Simulation summary

compound	symmetry	theory	remark	result
wurtzite CdTe	P63mc, #186	PBEsol	-	volume of the unit cell 135.5 Å³; number of formula units Z 2
Ga4Cr	Immm, #71	MACE-MPA-0 (machine-learned potential)	not the ground state	volume of the unit cell (Z = 2) 181.3 Å³
ZnSiO2	Ima2, #46	r2SCAN	-	volume of the unit cell (Z = 4) 473.4 Å³
Al2Y4C5	P2/m, #10	r2SCAN	-	volume of the unit cell (22 atoms) 338.8 Å³
ZnHgSeTe	Pmn21, #31	r²SCAN+SOC	-	volume of the unit cell 227.2 Å³; number of formula units Z 2
NbGaSn2O6	P4/mmm, #123	PBE	-	volume of the unit cell 127.7 Å³; number of atoms in the cell 10; volume per atom 12.77 Å³
CuAgSn	R-3m	GAM	-	volume of the unit cell (hexagonal axes, 18 atoms) 387.4 Å³; volume per atom 21.52 Å³
KTe	Pbam	SG4	-	volume of the unit cell (8 atoms) 273.8 Å³; volume per atom 34.22 Å³
GaAlRh2Li4	P-4m2, #115	LAK	-	volume of the unit cell 109.0 Å³; number of formula units Z 1; volume per atom 13.63 Å³
K2HF	R-3m, #166	PBEsol	-	volume of the unit cell (hexagonal axes, 12 atoms) 240.8 Å³
Ga2BP3	Cc, #9	LDA	-	volume of the unit cell (24 atoms) 392.9 Å³
wurtzite-stannite ZnCu2GeS4	-	PET-OMAD-S (machine-learned potential)	-	volume of the unit cell (Z = 2) 290.6 Å³